Calculated properties

| compound | space group | system | theory | remark | formation enthalpy [eV per atom] | experiment |
|---|---|---|---|---|---|---|
| monoclinic PtSc₂Si | P2₁/m | - | r²SCAN | - | -1.10 | - |
| monoclinic Ca₂P₆O₁₇ | P2₁ | - | r²SCAN | - | -2.56 | - |
| tetragonal Zn₂Ru₂Y₄BC | P4/mmm | 1 + 1 superlattice | r2SCAN+SOC | doubtful: it includes the strain energy of another functional's geometry | -0.42 | - |
| monoclinic CrF₂ | P2₁/c | - | revTPSS | - | -2.15 | formation enthalpy = -779.9 kJ/mol, or -2.694 eV/atom (298 K) |
| monoclinic Mn₂Rb₇I₁₁ | Cc | - | r2SCAN+U+rVV10 | - | -1.43 | - |
| rhombohedral Bi₂S₂Se | R3̄m | sheet, 1 layer | r2SCAN+D3(BJ) | - | -0.40 | - |
| FeSb2O6 | P-31c | - | LDA | doubtful: it includes the strain energy of another functional's geometry | -1.43 | - |
| tetragonal W₂FrO₆ | I4₁/amd | - | r2SCAN+U | - | -2.25 | - |